Calculated properties

At the hybrid DFT (HSE06) level, CuYK₂Se₃ (P2₁/m) shows a calculated minimum vertical gap between the valence and conduction bands of 0.57 eV, a density of 3.86 g/cm^3 and an energy relative to competing phases of 63 meV atom⁻¹. According to SevenNet-0 (machine-learned potential), WMoCo6 (P4/mmm) has a lowest zone-center optical phonon frequency (negative if imaginary) of 100.8 1/cm. According to DFT (PBE), TlCl (Fm-3m) (+1.5% uniaxial strain along [001]) has an ε(0) of 26. As measured, unstrained TlCl (Pm-3m) has a static permittivity of 32.2 (293 K, at 1 to 100 kHz). According to DFT (PBE), MgSrBr₄ (P4/mmm) has a CBM effective mass of 0.32 m₀. At the r²SCAN level, GaP doped to 10^18 cm⁻³ with magnesium and grown at 600 °C with the anion chemical potential a fraction 0.7 of the way from the anion-poor to the anion-rich limit shows a log₁₀ of the valence-band hole concentration in cm⁻³ of 17.91, an acceptor ionization energy of 0.0392 eV and a supersaturation Δμ of 0.00773 eV. At the DFT (r2SCAN) level, Ta₄SrO₁₁ (P6₃22) (remark: without LO-TO splitting) shows a highest optical phonon frequency at Γ of 904 1/cm. At the DFT (PBEsol) level, rock-salt YSe (Fm-3m) (-1% biaxial strain in the (001) plane) shows a density of states within about 0.2 eV of the Fermi energy of 0.476 states/eV per atom, a mean Fermi speed of 8.666 10⁵ m/s, a polarization-averaged intraband plasma energy of 6.606 eV, a bare in-plane plasma frequency ωp,ab of 6.628 eV, a Drude plasma energy ħω_p along the c axis of 6.562 eV and a directionally averaged resistivity–mean free path product of 10.48 10⁻¹⁶ Ω m². At the DFT (PBEsol) level, NaCl-type RbBr (at 3 GPa) shows a Poisson's ratio (Voigt–Reuss–Hill average) of 0.364. In the lab, RbBr (rock salt, Fm-3m) at ambient pressure shows a Poisson's ratio of 0.298 (single crystal, 295 K, Hill average of single-crystal constants, ultrasonic pulse). According to r²SCAN+rVV10, TaCBr (Pmmn) has a density of 7.53 g/cm^3, an energy relative to competing phases of 233 meV atom⁻¹, a cohesive energy (E_coh) of 6.41 eV atom⁻¹ and a DOS(EF) of 0.00 per eV per atom. At the DFT (r2SCAN) level, Ni₂LuGe₂ (I4/mmm) shows a calculated band gap of 0.0 eV. At the DFT (PBEsol) level, AlIr₂Mg (Fm-3m) shows a phonon contribution to the resistivity at T = 300 K along the best-conducting axis, including spin-orbit effects of 3.92 μΩ cm, a ratio of the largest to the smallest principal resistivity with spin-orbit coupling (SOC) of 1, a phonon contribution to the resistivity at 77 K (Ziman formula, spin-orbit effects included) of 0.64 μΩ cm, a phonon-limited temperature coefficient of resistivity α (300 K, SOC included) of 0.37 % per K, a τ_Drude (300 K, SOC) of 29.6 fs and a plasma frequency (PBEsol+SOC) of 6.49 eV. According to DFT (PBE), pyrite-type SnO₂ (Pa-3) has a shear elastic modulus of 99 GPa and a modulus of elasticity in tension of 253 GPa. Measurements on SnO2 (P42/mnm) find a shear modulus of 98 GPa (polycrystal, 293 K) and a Young's modulus of 263 GPa (298 K). At the DFT (r2SCAN) level, NaKSe (Pnma) shows a density of 2.79 g/cm^3, an energy relative to competing phases of -32 meV atom⁻¹ and a cohesive energy (E_coh) of 2.80 eV atom⁻¹. At the r²SCANh level, LaPtAs (P63/mmc) shows a density of 10.09 g/cm^3. According to DFT (PBEsol), Ca₃SrS₄ (Pm-3m) has a formation energy per atom of -2.2 eV atom⁻¹. At the PET-OMat-S+D3(BJ) (machine-learned potential) level, a 2D form of MoWS₂Te₂ (Cm) (2 layers) shows an energy of cleavage of 0.5 J/m². At the DFT (r2SCAN) level, PdAs₂ (Pa-3) shows a density of 7.77 g/cm^3, an energy relative to competing phases of -102 meV atom⁻¹, a cohesive energy (E_coh) of 3.63 eV atom⁻¹ and a DOS(EF) of 0.15 per eV per atom. In the lab, it shows a density of 7.9 g/cm³. At the DFT (r2SCAN) level, TiB2 (I41/amd) shows a density of 4.55 g/cm^3, an energy relative to competing phases of 22 meV atom⁻¹, a cohesive energy (E_coh) of 6.78 eV atom⁻¹ and a DOS(EF) of 0.05 per eV per atom. In the lab, TiB2 (P6/mmm) shows a cohesive energy of 445 kcal/mol (derived from formation enthalpy at 298 K). In the lab, TiB2 (hexagonal, hP3, P6/mmm) shows a density of 4.5 g/cm³. According to hybrid DFT (HSE06), Ta₂CaO₆ (P-31m) has a magnetic moment of 0.0 μB per atom. At the r²SCAN+D3 level, I (C2/m) shows a density of 5.08 g/cm^3, an energy relative to competing phases of 18 meV atom⁻¹ and a DOS(EF) of 0.44 per eV per atom. Experimentally, I2 (Cmce) has a density of 4.94 g/cm³. According to DFT (PBE), Rh₃Ru (P6₃/mmc) has a formation energy per atom of 0.0 eV atom⁻¹. According to r²SCAN+D3(BJ), a (010)-oriented Ga₃PAsSb surface (Cm) (6.2 Å film) has an E_vac − E_CBM of 4.7 eV. According to DFT (PBE), ZnPbS₂ (P-4m2) has a CBM effective mass of 0.35 m₀. According to DFT (PBE), Li8SiAs (R-3m) has an atomic volume of 15 Å³ per atom.